formula; space group; functional; PDOS(EF) of zirconium 4d orbitals per eV per atom of Zr; PDOS(EF) of silver 4d orbitals per eV per atom of Ag
Zr2Ag; C2/m; DFT-r2SCAN; 0.94; 0.052